DFT results

At the DFT-r2SCAN level, Mg₃InN (Pm3̄m, No. 221) shows a unit cell volume (5 atoms) of 82.85 Å³ and a volume per atom of 16.57 Å³.
According to revPBE, orthorhombic aluminum tungstate has a unit cell volume (68 atoms) of 1116 Å³.
According to SevenNet-l3i5 (machine-learned potential), LaPtGa₂Ge (Fmm2, No. 42) has a unit cell volume of 408.3 Å³, a number of formula units Z of 4 and a volume per atom of 20.42 Å³.
At the SevenNet-0 (machine-learned potential) level, ordered Sn₀.₅Si₀.₅O₂ (C2, No. 5) shows a unit cell volume (24 atoms) of 464.6 Å³.
According to r2SCAN+rVV10, C₁₀H₂₀O₂ (P2₁, No. 4) has a unit cell volume of 480.6 Å³ and a number of formula units Z of 2.
According to r2SCANh, Mg3Zn2As2Te2 (P-4m2) has a unit cell volume (9 atoms) of 236.1 Å³.
At the DFT-r2SCAN level, In₂GaSn₃ (Cmmm, No. 65) shows a unit cell volume of 307.2 Å³ and a number of formula units Z of 2.
According to SevenNet-0+D3(BJ) (machine-learned potential), RbAgSiCl6 (P312) has a unit cell volume (9 atoms) of 256.1 Å³.
According to DFT-PBEsol, Sr₂SnNbO₆ (P4/mmm, No. 123) has a unit cell volume of 133.0 Å³ and a number of formula units Z of 1.
According to vdW-DF3-opt2, A15 Nb₃Pb has a unit cell volume of 151.7 Å³, a number of formula units Z of 2 and a volume per atom of 18.96 Å³.
At the DFT-r2SCAN level, Zr25Te48 (P3) shows a unit cell volume (Z = 1) of 2329 Å³ and a volume per atom of 31.91 Å³.
At the DFT (LDA) level, Sr2AsF (P4/mmm) shows a unit cell volume (4 atoms) of 98.76 Å³ and a volume per atom of 24.69 Å³.